Task: estimate the r2SCAN result for orthorhombic AsCdP in I212121.
Answer: unit cell volume (12 atoms) 286.3 Å³

Task: estimate the r2SCAN result for monoclinic Ir3NiSi4 in P21/m.
Answer: volume of the unit cell 220.2 Å³ and number of atoms in the cell 16

Task: estimate the PBEsol result for orthorhombic Cd2Co4InMn in Pmmm.
Answer: unit-cell volume 108.9 Å³ and number of formula units Z 1

Task: estimate the PBEsol+D3(BJ) result for tetragonal Au2GaLuS4 in I-4.
Answer: volume of the conventional unit cell (16 atoms) 352.9 Å³